formula  symmetry  system  functional  remark  result
InZnON  Pmc2_1, no. 26  electrons  r2SCAN with spin–orbit coupling  The undoped crystal's own electrons and holes change the coefficient by 10 μV/K or more up to 10¹⁸ per cm³ at 600 K and up to 10¹⁹ at 900 K, and the second set's often at heavier doping and lower temperature too. Those values hang on the gap, and on giving electrons and holes the same relaxation time. r2SCAN usually makes a gap too narrow. HSE06 gives these bands a gap of 1.10 eV  Seebeck coefficient (1e+18 cm⁻³ doping, 600 K) -123 uV/K; Seebeck coefficient (1e+19 cm⁻³ doping, 600 K) -105 uV/K
MnFe2  C2/m  -  r2SCAN  -  shear modulus 62.8 GPa; Young's modulus of elasticity 160 GPa; Poisson ratio (ν) 0.27; mass density 7.49 g/cc; bulk modulus 116 GPa; universal anisotropy index (5G_V/GR + KV/KR − 6) 2.2
Y3CaSe4  Cmmm, no. 65  -  r2SCAN  -  shear modulus 41.9 GPa; Young's modulus of elasticity 106 GPa; Poisson ratio (ν) 0.27; mass density 5.33 g/cc; bulk modulus 75.5 GPa; universal anisotropy index (5G_V/GR + KV/KR − 6) 1.8
NpBaNa2F8  I-4m2, no. 119  -  r2SCAN shifted to the HSE06 gap  -  RI (long-wavelength limit) 1.48; electronic part of the relative permittivity (εel) 2.20; refractive index at a wavelength of 589 nm 1.49; long-wavelength Δn 0.007; birefringence (λ = 589 nm) 0.007; constringence 81
HfTi5Ru4  P4/mmm  -  r2SCAN  -  enthalpy of formation -0.65 eV/atom
BiAgP2S6  P-1, no. 2  at 300 K  r2SCAN+rVV10  -  κph 0.82 W/(m K); lattice contribution to thermal conductivity in the isotopically pure limit 0.82 W/(m K); polycrystalline lattice thermal conductivity (100 nm grain size) 0.61 W/(m K); lattice thermal diffusivity (D_lat) 0.50 mm²/s; ρc_v 1.64 MJ/(m³ K); anharmonic phonon linewidth as a percentage of phonon frequency (weighted by heat capacity) 5.1
PtY8Te4S3  R-3m, no. 166  -  r2SCAN+rVV10  -  per-atom electron population of the occupied Y(4d) states 2.2; Y 4d-band center vs. EF (occupied states) -3.23 eV; per-atom electron population of the occupied Pt(5d) states 8.9; Pt 5d-band center vs. EF (occupied states) -3.86 eV; per-atom electron population of the occupied Te(5s) states 1.6; Te 5s-band center vs. EF (occupied states) -12.47 eV
Sr2LaInTe4  P2/m  -  r2SCAN+rVV10  -  E_above_hull 94 meV per atom; crystal binding energy relative to isolated atoms 4.19 eV/atom; mass density 5.34 g/cc; formation energy with SOC -1.582 eV/atom
AuPt3La4  Pmm2, no. 25  -  r2SCAN  -  Drude plasma energy ħΩ_p 4.62 eV; root mean square (RMS) electron velocity on the Fermi surface 5.21 ×10⁵ m/s; resistivity–mean free path product (ρλ) 12.7 ×10⁻¹⁶ Ω m²; min. plasma freq. 3.62 eV; plasma frequency along the direction where it is highest 5.53 eV; resistivity × MFP along the best axis 9.05 ×10⁻¹⁶ Ω m²
AgYSrTe2S  Cmcm, no. 63  -  r2SCAN+rVV10  -  mean Ag on-site force constant 60 N/m; mean Sr on-site force constant 51 N/m; mean Y on-site force constant 94 N/m; mean Te on-site force constant 88 N/m; mean S on-site force constant 90 N/m
wurtz-stannite CZSiS  -  -  r2SCAN  -  electron Fröhlich coupling constant 0.346; electron-polaron binding energy Eb 14 meV; m*_pol (electron) 0.28 m_e; hole Fröhlich coupling constant 0.695; polaron binding energy Ep (holes) 29 meV; polaronic hole mass 1.1 m_e
In2Ba3O5F2  I4/mmm, no. 139  -  r2SCAN  -  E_above_hull 10 meV per atom; crystal binding energy relative to isolated atoms 5.03 eV/atom; mass density 6.29 g/cc
NpCu3Cl8  P-1, no. 2  -  HSE06  -  calculated E_gap 0.11 eV
scheelite-type YVO4  I41/a  Mn on Y's site  r2SCAN with HSE06 band edges  -  E_ZPL (electron capture, initial charge 0) 2.52 eV; lattice relaxation energy for electron capture by the 0 charge state 1.14 eV; mean energy of the phonons coupled to electron capture by a center of charge 0 55 meV; lower bound on the HR factor for electron capture at charge 0 20.9; classical ΔEb for nonradiative electron capture at charge 0 0.41 eV; free-to-bound emission peak (radiative electron capture, initial q = 0) 1.38 eV
wolframite-type MgWO4  P2/c  -  r2SCAN  -  lattice thermal conductivity κa at room temperature from r2SCAN BTE calculations 6.90 W/(m K); b-axis lattice thermal conductivity at room temperature from the Boltzmann transport equation with r2SCAN 5.29 W/(m K); κL,c(300 K) from DFT (r2SCAN) + phonon BTE 10.20 W/(m K); MFP below which phonons contribute 50% of κ_lat at room temperature (r²SCAN, BTE) 30.0 nm; direction-averaged phonon thermal conductivity of the isotopically pure crystal at room temperature from the Boltzmann transport equation with r2SCAN 7.54 W/(m K); four-phonon contribution to the total scattering rate of heat-carrying phonons at room temperature (BTE, r2SCAN) 4.4 %
PbCuSO6H2  P2_1/m, no. 11  -  r2SCAN+rVV10  -  mean Pb on-site force constant 94 N/m; mean Cu on-site force constant 255 N/m; mean H on-site force constant 241 N/m; mean S on-site force constant 1160 N/m; mean O on-site force constant 352 N/m